Simulation summary

With PBEsol+DMFT, we obtain for the (101) surface of IrNiSn4 (space group P4/mmm) (3.6 Å film) a Sommerfeld coefficient of 12.402 mJ/(mol K²).
Calculations on the (001) surface of CaNi2In2 (space group C2/m) (9.7 Å film) with PBEsol+DMFT yield a Sommerfeld coefficient of 9.250 mJ/(mol K²).
With PBEsol+DMFT, we obtain for Ru$_{2}$Mo$_{3}$Cr (space group R-3m, rhombohedral) a Sommerfeld coefficient of 8.688 mJ/(mol K²).
Calculations on CuAuNi$_{2}$N (space group P4/mmm, tetragonal) with PBEsol+DMFT yield a Sommerfeld coefficient of 11.000 mJ/(mol K²).